Computed values

* Pd4Ni (space group Fmmm): HSE06 density of states within about 0.4 eV of the Fermi level 0.562 states/eV per atom, spin polarisation near the Fermi level -47.45 %, largest spin moment on one atom 1.362 μB
* BaOsF6 (space group R-3, No. 148): r2SCAN mean Bader basin volume (Ba) 23.0 Å³, mean Bader basin volume (Os) 11.7 Å³, mean Bader basin volume (F) 13.4 Å³
* LiPaNS (space group R-3m): HSE06 sizes of the largest moments within atomic spheres (Pa) 0.52 μB
* CsInSe2 (space group C2/c): HSE06 calculated least direct gap 2.71 eV, calculated band gap with spin-orbit coupling 2.57 eV, calculated least direct gap with spin-orbit coupling 2.57 eV [lab value: CsInSe2 (phase not stated): band gap 2.81 eV]
* KNaGa2O4 (space group C2221, No. 20): HSE06 calculated band gap 4.56 eV
* LaY2Rh3 (space group P-3m1, No. 164): r2SCAN interband ε2 (0.5 eV) 76, interband ε2 (0.75 eV) 45, interband ε2 (1 eV) 32, interband ε2 (1.25 eV) 22, interband ε2 (1.5 eV) 17, interband ε2 (2 eV) 11
* CaYIr2Ga (space group Imm2, No. 44): HSE06 density of states within about 0.2 eV of the Fermi level 0.424 states/eV per atom, shear modulus (Hill average) 44.72 GPa, Young's modulus (Hill average) 118.8 GPa, Poisson's ratio (Hill average) 0.329, longitudinal speed of sound in a polycrystal 4.270 km/s, transverse speed of sound in a polycrystal 2.158 km/s
* La6Ag5 (space group Immm, No. 71): r2SCAN permittivity at 633 nm (ε1) -6.2, permittivity at 633 nm (ε2) 13
* In2Se3 (space group Imm2, No. 44), substitutional Sn impurity at the In site, growth conditions giving the lowest defect formation energy: r2SCAN+rVV10 with HSE06 band edges (remark: further charges may be stable) formation energy with Fermi level in mid gap 0.48 eV
* gold contact on GaAs, Au(001)/GaAs(001), with germanium on the gallium site at the interface, 1.56×10¹⁴/cm²: r2SCAN (remark: an idealized interface; this method failed its lab check on Si and Ge) shift of the electron barrier (doped less clean) -0.13 eV
* GaAs, interstitial Br diffusion, -1 charge state: r2SCAN migration barrier (in all three dimensions) 0.82 eV
* Ba2V3O9 (space group P21), at 300 K: r2SCAN+U median free path (heat carriers) 3.4 nm, median speed (heat carriers) 2.0 km/s, median lifetime (heat carriers) 2.1 ps
* Sc4Zn3In (space group R-3m, No. 166): r2SCAN nearest neighbours (Sc–Zn) 2.82 Å, nearest neighbours (Sc–In) 2.98 Å
* Y8Si3SeS4 (space group R-3m, No. 166): r2SCAN mean Bader basin volume (Y) 15.7 Å³, mean Bader basin volume (Si) 33.0 Å³, mean Bader basin volume (Se) 31.0 Å³, mean Bader basin volume (S) 28.9 Å³
* InAl2P2Sb (space group Cm), +1.2% uniaxial strain along [100]: PET-OMat-S (machine-learned potential) mean lattice thermal conductivity at 300 K 17.61 W/(m K), mean lattice thermal conductivity at 300 K with a single isotope of each element 17.73 W/(m K)
* Mg2NF (space group R-3m, No. 166): r2SCAN quadrupole coupling size (N) 1.27 MHz, highest NQR line (N) 0.954 MHz, field gradient Vzz (F) -1.75 ×10²¹ V/m², field gradient's asymmetry (F) 0.00
* V4Cr3Ir (space group P4/mmm): r2SCAN site moments (V) -1.04 μB, site moments (Ir) 0.24 μB
* Zr2VNi (space group P4/mmm): r2SCAN field gradient Vzz (Zr) 2.40 ×10²¹ V/m², field gradient's asymmetry (Zr) 0.00, quadrupole coupling size (Zr) 10.2 MHz, highest NQR line (Zr) 3.07 MHz, field gradient Vzz (V) 3.18 ×10²¹ V/m², field gradient's asymmetry (V) 0.00
* Sr2PtAs3 (space group Fmmm, No. 69): r2SCAN+rVV10 interband ε2 (3 eV) 13, interband ε2 (5 eV) 7.1
* TiW4 (space group R-3m, No. 166), at the lattice parameters of TiTa4: HSE06 density of states within about 0.2 eV of the Fermi level 0.498 states/eV per atom
* Nb2Ni9Ga (space group P4/mmm): r2SCAN interband ε2 (3 eV) 22, interband ε2 (5 eV) 7.6
* cubic BAs(110) deposited on cubic PrN(100): r2SCAN+rVV10 with HSE06 band edges (remark: 4f levels left out) valence offset (film less substrate) -0.65 eV, conduction offset (film less substrate) 0.69 eV
* ThTaN3 (space group Pm-3m): r2SCAN electrons per atom (filled shells, Th 6d) 1.5, band centre from the valence band top (filled shells, Th 6d) -3.64 eV, electrons per atom (filled shells, Th 5f) 0.6, band centre from the valence band top (filled shells, Th 5f) -2.19 eV, electrons per atom (filled shells, Ta 5d) 2.5, band centre from the valence band top (filled shells, Ta 5d) -4.53 eV
* YBiS3 (space group P21/m): HSE06 calculated layer band gap 2.45 eV
* YZr2Al (space group P4/mmm): HSE12 lowest optical phonon at the zone centre (negative if imaginary) 107.3 cm⁻¹
* Mg2AsP7 (space group P1): PBEsol calculated band gap 0.25 eV
* ordered Hg0.75Zn0.25Se (space group R3m, No. 160): Stillinger-Weber (force field) volume 26.6 Å³/atom
* hexagonal close-packed Ti, dilute Mn impurity: r2SCAN (remark: it replaces Ti) heat of solution from its element 0.07 eV, heat of solution at saturation 0.32 eV, change of volume -2.7 Å³ per solute atom, solute moment 3.7 μB
* BaBe2(BO3)2 (space group Fddd, No. 70), holes: r2SCAN+SOC Seebeck coefficient at 300 K (doping 1e+18 per cm³) 660 μV/K, Seebeck coefficient at 300 K (doping 1e+19 per cm³) 463 μV/K, Seebeck coefficient at 300 K (doping 1e+20 per cm³) 271 μV/K, Seebeck coefficient at 300 K (doping 1e+21 per cm³) 118 μV/K
* cubic BaSnO3 (space group Pm-3m, No. 221): PBEsol highest zone-centre vibration of the computed cell 743.3 cm⁻¹
* K2U2ZrSe6 (space group C2/m, No. 12): HSE06 calculated band gap 0.31 eV
* YInO3 (space group P63cm, No. 185), ion: Cu, by: interstitial, directions: 1: a search for hops corrected in HSE06 (with a learned potential, which alone relaxed some or all structures) migration barrier for interstitial Cu along the easiest path, by HSE06 0.72 eV